First-principles data

Q: What does PBEsol+SOC give for cerium(III) bromide [P63/m, No. 176]?
A: The maximum spin magnetic moment on a single atom is 0.925 μ_B and the largest absolute orbital contribution to an atom's magnetic moment is 0.870 μ_B.